Simulation summary

We ran r²SCAN+rVV10 on C20Sb3O2F5 (P1) and found that its unit cell volume is 713.4 Å³, its number of atoms in the cell is 60 and its volume per atom is 11.89 Å³.
When Ga3AlP2NAs (Pm) is calculated with PET-OMAD-S (machine-learned potential), the unit cell volume (8 atoms) is 146.0 Å³.
We ran vdW-DF3-opt2 on Ta2PtGe2 (C2/m) and found that its unit cell volume (20 atoms) is 331.0 Å³.
We ran MACE-MPA-0 (machine-learned potential) on In3BAs4 (Pmm2) and found that its unit cell volume (8 atoms) is 203.0 Å³.
We ran r²SCAN on Sc3Fe8Al (P3m1) and found that its unit cell volume is 170.0 Å³ and its number of atoms in the cell is 12.
We ran MS-B86bl on CsNaTe (P-6m2) and found that its unit cell volume is 138.4 Å³ and its number of atoms in the cell is 3.
We ran PBEsol on Ba3Ca3SeS5 (Cm) and found that its unit cell volume is 655.6 Å³ and its number of formula units Z is 2.
When ZrZn (R-3m) is calculated with r²SCAN, the unit cell volume (hexagonal axes, Z = 30) is 1090 Å³ and the volume per atom is 18.17 Å³.
When CsPt2In (I-42d) is calculated with r²SCAN, the unit cell volume (Z = 4) is 478.1 Å³.
We ran PBEsol on ω-Ta (P6/mmm) and found that its unit cell volume is 53.85 Å³, its number of atoms in the cell is 3 and its volume per atom is 17.95 Å³.
When Cu3SbSe4 (Pc) is calculated with PBEsol, the unit cell volume is 355.9 Å³ and the number of atoms in the cell is 16.
We ran PBE on Ga4SbN3 (P-43m) and found that its unit cell volume (8 atoms) is 124.6 Å³.